Calculated properties

crystal, space group, method, remark, result
GeHf4O16SiSnTi, "Pmmm, No. 47", PBE, doubtful: the cell and its end members may not have kept one structure, energy of mixing from Hf4Sn2SiGeO16 and Hf4Ti2SiGeO16 in the Pmmm structure 6.228 meV/atom
AsCa6I3P2, "C2/m, No. 12", LDA, doubtful: it includes the strain energy of another functional's geometry, energy of mixing from Ca2PI and Ca2AsI in the R-3m structure 0.467 meV/atom